First-principles data

When tetragonal RuCu$_3$Zn$_4$ (P4/mmm) is calculated with DFT (r2SCAN), the Re ε$_r$ at 633 nm wavelength is -5.2 and the imaginary part of the relative permittivity at 633 nm is 23.
When rhombohedral La$_3$Y$_2$Se$_6$ (R-3m) is calculated with r2SCAN+rVV10, the Re ε$_r$ at 633 nm wavelength is 3.7 and the imaginary part of the relative permittivity at 633 nm is 2.0.
We ran DFT (r2SCAN) on tetragonal Ag$_2$InGeS$_4$ (I-4) and found that its Re ε$_r$ at 633 nm wavelength is 6.3 and its imaginary part of the relative permittivity at 633 nm is 2.5.
We ran DFT (r2SCAN) on orthorhombic YRuAl (Pnma) and found that its Re ε$_r$ at 633 nm wavelength is -8.4 and its imaginary part of the relative permittivity at 633 nm is 31.
We ran DFT (r2SCAN) on Zr3RhPt2Zn3 (P-62m) and found that its Re ε$_r$ at 633 nm wavelength is 7.9 and its imaginary part of the relative permittivity at 633 nm is 21.
When monoclinic Ba$_3$Pd$_2$Au$_4$ (C2/m) is calculated with DFT (r2SCAN), the Re ε$_r$ at 633 nm wavelength is 2.8 and the imaginary part of the relative permittivity at 633 nm is 10.
When orthorhombic TaNb$_6$Mo (Cmmm) is calculated with DFT (r2SCAN), the Re ε$_r$ at 633 nm wavelength is -2.4 and the imaginary part of the relative permittivity at 633 nm is 21.
We ran r2SCAN+rVV10 on orthorhombic AuSe$_3$ (Pnma) and found that its Re ε$_r$ at 633 nm wavelength is 5.2 and its imaginary part of the relative permittivity at 633 nm is 8.9.